Computed values

Task: estimate the r2SCAN+SOC result for Th4N4BrF3 (I4mm, No. 107).
Answer: unit cell volume 428.1 Å³, number of atoms in the cell 24 and volume per atom 17.84 Å³

Task: estimate the r2SCAN+U result for NaLi2CrO4 (I-42m).
Answer: volume of the conventional unit cell 179.4 Å³ and number of atoms in the cell 16

Q: What does r2SCAN+SOC give for In3Ga2AsSb4 (R3m)?
A: The unit-cell volume (hexagonal axes, 30 atoms) is 938.9 Å³.

Q: What does AM05 give for OsRu3GeSn3 (P1, No. 1)?
A: The cell volume V (Z = 1) is 129.6 Å³.